According to r2SCAN+rVV10, ScPSe<sub>2</sub>S<sub>2</sub> [P-1] has a shear modulus of 13.7 GPa, a Young's modulus of 33.8 GPa, a Poisson ratio of 0.23, a density of 3.44 g/cm³, a hydrostatic bulk modulus of 18.1 GPa and a universal anisotropy index of 3.5.

According to r2SCAN meta-GGA, Yb2WO6 [P2/c] has a shear modulus of 81.8 GPa, a Young's modulus of 211 GPa, a Poisson ratio of 0.29, a density of 9.64 g/cm³, a hydrostatic bulk modulus of 168 GPa and a universal anisotropy index of 0.22.

At the r2SCAN meta-GGA level, Sc<sub>3</sub>Ni<sub>2</sub>Si<sub>3</sub> [Cmcm] shows a shear modulus of 82 GPa and a Young's modulus of 203 GPa.

According to r2SCAN+U, Mn<sub>3</sub>O<sub>4</sub>F<sub>2</sub> [P-1] has a shear modulus of 85.1 GPa, a Young's modulus of 222 GPa, a Poisson ratio of 0.30, a density of 4.81 g/cm³, a hydrostatic bulk modulus of 186 GPa and a universal anisotropy index of 1.7.

At the r2SCAN meta-GGA level, ScZrN<sub>2</sub> [R-3m] shows a shear modulus of 174 GPa, a Young's modulus of 419 GPa, a Poisson ratio of 0.20, a density of 5.82 g/cm³, a hydrostatic bulk modulus of 237 GPa and a universal anisotropy index of 0.02.

At the r2SCAN meta-GGA level, Y<sub>3</sub>Sc<sub>2</sub>Ru<sub>2</sub> [C2/m] shows a shear modulus of 23.2 GPa, a Young's modulus of 61.9 GPa, a Poisson ratio of 0.33, a density of 5.54 g/cm³, a hydrostatic bulk modulus of 60.7 GPa and a universal anisotropy index of 1.4.

At the r2SCAN meta-GGA level, cubic Laves phase ThIr<sub>2</sub> shows a shear modulus of 81 GPa and a Young's modulus of 215 GPa.

At the r2SCAN meta-GGA level, barium aluminum borate difluoride [P6<sub>3</sub>/m] shows a shear modulus of 44.1 GPa, a Young's modulus of 111 GPa, a Poisson ratio of 0.26, a density of 4.47 g/cm³, a hydrostatic bulk modulus of 74.5 GPa and a universal anisotropy index of 0.23.

According to r2SCAN+rVV10, C<sub>26</sub>H<sub>24</sub>N<sub>2</sub>NiO<sub>2</sub>S<sub>4</sub> [P-1] has a shear modulus of 5.2 GPa, a Young's modulus of 13.6 GPa, a Poisson ratio of 0.32, a density of 1.62 g/cm³, a hydrostatic bulk modulus of 11.4 GPa and a universal anisotropy index of 2.1.

According to r2SCAN meta-GGA, Y<sub>3</sub>HfNi<sub>8</sub> [R3m] has a shear modulus of 60.4 GPa, a Young's modulus of 159 GPa, a Poisson ratio of 0.31, a density of 8.65 g/cm³, a hydrostatic bulk modulus of 142 GPa and a universal anisotropy index of 0.19.

At the r2SCAN meta-GGA level, MnCuGa [P6<sub>3</sub>/mmc] shows a shear modulus of 67 GPa and a Young's modulus of 169 GPa.

According to r2SCAN meta-GGA, ZrTiZn [P4/nmm] has a shear modulus of 42.2 GPa, a Young's modulus of 111 GPa, a Poisson ratio of 0.32, a density of 6.25 g/cm³, a hydrostatic bulk modulus of 104 GPa and a universal anisotropy index of 0.70.

According to r2SCAN meta-GGA, AgPt<sub>2</sub>S<sub>4</sub> [P2/m] has a shear modulus of 32.2 GPa, a Young's modulus of 86.4 GPa, a Poisson ratio of 0.34, a density of 7.63 g/cm³, a hydrostatic bulk modulus of 91.4 GPa and a universal anisotropy index of 0.42.

At the r2SCAN meta-GGA level, Ca6RuN5 [Cmcm] shows a shear modulus of 24.6 GPa, a Young's modulus of 67.0 GPa, a Poisson ratio of 0.36, a density of 3.26 g/cm³, a hydrostatic bulk modulus of 81.9 GPa and a universal anisotropy index of 3.9.

At the r2SCAN meta-GGA level, ZnMoN<sub>2</sub> [R3m] shows a shear modulus of 121 GPa and a Young's modulus of 313 GPa.

According to r2SCAN meta-GGA, BaAg<sub>6</sub>Sb<sub>2</sub> [P4/mmm] has a shear modulus of 16.6 GPa, a Young's modulus of 45.3 GPa, a Poisson ratio of 0.36, a density of 8.06 g/cm³, a hydrostatic bulk modulus of 54.6 GPa and a universal anisotropy index of 2.7.